Simulation summary

tetragonal Cr2Mn3Al (P4/mmm, No. 123) was studied in HSE06, where its lowest optical phonon at the zone centre (negative if imaginary) equals 157.7 cm⁻¹.